Simulation summary

* orthorhombic Ag2SnSe2S in Cmc21: r2SCAN+rVV10 total spin moment 0.00 μB/formula unit
* hexagonal YZnTl in P63mc: PBE magnetic moment per formula unit 0.00 μB
* tetragonal IrCo2Pt2 in P4/n: LDA (remark: another spin order may be lower) net magnetic moment per formula unit 3.66 μB
* YScS3 in Pnma: r2SCAN+rVV10 total spin moment per formula unit 0.00 μB
* monoclinic diarsenic trisulfide in C2: r2SCAN+rVV10 net moment 0.00 μB per formula unit
* orthorhombic Pd2S3 in Pmmn: r2SCAN magnetic moment per formula unit 0.00 μB
* monoclinic Nb3WSe8 in Pm: optB86b-vdW net moment per formula unit 0.00 μB
* K4CdAs2 in R-3m: r2SCAN magnetic moment 0.00 μB per formula unit
* YFe3 in R-3m: PBE magnetic moment per formula unit 5.52 μB
* orthorhombic Rb2Pt3S4 in Fmmm: r2SCAN+rVV10 magnetic moment 0.00 μB per formula unit
* orthorhombic Ni2Al3Ge in Pnma: r2SCAN net magnetic moment 0.00 μB per formula unit
* tetragonal CaGe3 in I4/mmm: r2SCAN magnetic moment per formula unit 0.00 μB